Calculated properties

According to r²SCAN+rVV10, Li2MgI4 [I-4, #82] has a density of 3.67 g/cm³, an energy above competing phases of 33 meV/atom and a cohesive energy of 2.82 eV/atom. According to r²SCAN, EuZnF4 [I41/a] has a density of 5.62 g/cm³, a cohesive energy of 4.52 eV/atom and a states at Fermi level of 0.38 per eV per atom. According to r²SCAN, CaPo6Te2 [P4/nmm, #129] has a density of 7.92 g/cm³, an energy above competing phases of 58 meV/atom, a cohesive energy of 2.57 eV/atom and a states at Fermi level of 0.32 per eV per atom. According to r²SCAN+rVV10, bismuthinite (Bi2S3) [Pnma] has a density of 6.81 g/cm³, an energy above competing phases of -83 meV/atom and a cohesive energy of 3.32 eV/atom. Measurements on it find a density of 6.78 g/cm³ (bismuthinite) and a cohesive energy of 1393.7 kJ/mol (298 K, standard enthalpy of atomisation). At the r²SCAN level, Li2AgAsSe4 [I-42m, #121] shows a density of 4.40 g/cm³, an energy above competing phases of 20 meV/atom and a cohesive energy of 2.97 eV/atom. According to r²SCAN, RbYTe2 [R-3m] has a density of 4.74 g/cm³, an energy above competing phases of -130 meV/atom and a cohesive energy of 4.02 eV/atom. At the r²SCAN+U level, Pb2V5O8(PO4)3 [P1, #1] shows a density of 4.85 g/cm³ and an energy above competing phases of 29 meV/atom. At the r²SCAN+rVV10 level, In3SeBr3 [P21, #4] shows a density of 4.60 g/cm³, an energy above competing phases of 106 meV/atom and a cohesive energy of 2.84 eV/atom. At the GGA-PBE level, CrGeTe3 [R-3, #148] shows a density of 5.37 g/cm³, an energy above competing phases of -14 meV/atom and a cohesive energy of 3.18 eV/atom. Measurements on it find a density of 6.091 g/cm³ (trigonal, 293 K, calculated from X-ray cell). At the r²SCAN level, ZrTc2 [I4/mmm] shows a density of 9.59 g/cm³, an energy above competing phases of 165 meV/atom, a cohesive energy of 6.26 eV/atom and a states at Fermi level of 0.58 per eV per atom. According to r²SCAN, GaOF [Pmn21, #31] has a density of 5.53 g/cm³, an energy above competing phases of 37 meV/atom and a cohesive energy of 4.60 eV/atom. According to r²SCAN, 2H-WSeS has a density of 8.04 g/cm³, an energy above competing phases of 8 meV/atom and a cohesive energy of 5.23 eV/atom. According to r²SCAN+U, CoIn2CrO6 [P21/c, #14] has a density of 7.11 g/cm³ and an energy above competing phases of 73 meV/atom. At the r²SCAN+rVV10 level, CsBeH3 [Pnma, #62] shows a density of 2.90 g/cm³, an energy above competing phases of 24 meV/atom and a cohesive energy of 2.65 eV/atom. At the r²SCAN level, LiRh2B2 [C2/c] shows a density of 5.65 g/cm³, a cohesive energy of 5.26 eV/atom and a states at Fermi level of 0.209 per eV per atom. At the r²SCAN+rVV10 level, LaB2C2 [P4/mbm, #127] shows a density of 5.31 g/cm³, an energy above competing phases of -111 meV/atom, a cohesive energy of 6.99 eV/atom and a states at Fermi level of 0.18 per eV per atom. At the r²SCAN+U level, A-site-ordered perovskite LaCu3Fe4O12 shows a density of 6.05 g/cm³ and an energy above competing phases of -4 meV/atom. At the r²SCAN+rVV10 level, CdTaS2 [P63/mmc, #194] shows a density of 7.35 g/cm³, an energy above competing phases of 34 meV/atom, a cohesive energy of 4.90 eV/atom and a states at Fermi level of 0.46 per eV per atom. According to r²SCAN+U, Li2Ni3O5 [C2/m, #12] has a density of 5.28 g/cm³ and a states at Fermi level of 0.177 per eV per atom. At the r²SCAN level, AcCoO3 [Pm-3m, #221] shows a density of 9.36 g/cm³. According to r²SCAN+U, Ba2Fe2O5 [Ama2] has a density of 5.71 g/cm³. At the GGA-PBE level, ScHf2Pt3Sn3 [I-4m2, #119] (non-spin-polarized) shows a density of 11.33 g/cm³, a cohesive energy of 5.76 eV/atom and a states at Fermi level of 0.44 per eV per atom. At the r²SCAN level, Mg4CoNi3Si4 [P-42m] shows a density of 4.14 g/cm³, an energy above competing phases of 43 meV/atom, a cohesive energy of 4.05 eV/atom and a states at Fermi level of 0.41 per eV per atom. At the r²SCAN+rVV10 level, Na2MgF4 [Pbam, #55] shows a density of 3.01 g/cm³, an energy above competing phases of 14 meV/atom and a cohesive energy of 4.46 eV/atom. According to r²SCAN, CaAlSi [C2/m, #12] has a density of 2.23 g/cm³, an energy above competing phases of 43 meV/atom, a cohesive energy of 3.85 eV/atom and a states at Fermi level of 0.03 per eV per atom. According to r²SCAN+rVV10, CsBeVO4 [P63] has a density of 3.85 g/cm³, an energy above competing phases of 20 meV/atom and a cohesive energy of 5.71 eV/atom. At the r²SCAN+U+rVV10 level, MnTiBr5 [P2/c, #13] shows a density of 4.26 g/cm³ and an energy above competing phases of 7 meV/atom. According to r²SCAN, MoFeB [Pnma, #62] has a density of 8.57 g/cm³, an energy above competing phases of 44 meV/atom, a cohesive energy of 5.83 eV/atom and a states at Fermi level of 0.50 per eV per atom. At the r²SCAN level, MgAl2As2 [R-3m, #166] shows a density of 3.54 g/cm³ and a cohesive energy of 3.40 eV/atom. At the r²SCAN level, Rb2BaHfSi2O8 [P-3m1] shows a density of 5.38 g/cm³, an energy above competing phases of 57 meV/atom and a cohesive energy of 6.02 eV/atom. According to GGA-PBE, rock-salt YAs [Fm-3m] has a density of 5.51 g/cm³, an energy above competing phases of -374 meV/atom, a cohesive energy of 5.15 eV/atom and a states at Fermi level of 0.11 per eV per atom. Measurements on it find a density of 5.59 g/cm³ (cubic) and a cohesive energy of 1043 kJ/mol, or 5.405 eV per atom (heats of formation). According to r²SCAN, MAB phase Mo2AlB2 has a density of 7.23 g/cm³, an energy above competing phases of 21 meV/atom, a cohesive energy of 5.93 eV/atom and a states at Fermi level of 0.37 per eV per atom.